DFT results

DFT-HSE06 gives Nb3CoAl3Ga2 (space group P-62m) a cell volume of 138.7 Å³ and a number of formula units Z of 1.
DFT-PBEsol gives Y2Sc4Al3InN10 (space group C2/m) a cell volume V (40 atoms) of 445.6 Å³.
DFT-r2SCAN gives RaN2 (space group C2/c) a cell volume V of 242.0 Å³ and a number of atoms in the cell of 12.
DFT-r2SCAN predicts that carborundum (space group P-6m2) has a cell volume (Z = 2) of 43.76 Å³ and a volume per atom of 10.94 Å³.
r2SCAN+rVV10 predicts that ZnBe2Te3 (space group Cc) has a volume of the unit cell of 580.1 Å³ and a number of atoms in the cell of 24.
DFT (LDA) gives alpha-hafnium metal a unit-cell volume of 41.19 Å³ and a number of atoms in the cell of 2.
DFT-r2SCAN predicts that CaAsP (space group Pm) has a conventional cell volume of 130.6 Å³ and a number of atoms in the cell of 6.
r2SCAN+rVV10 gives ZrReRuAl (space group F-43m) a unit cell volume of 249.0 Å³ and a number of formula units Z of 4.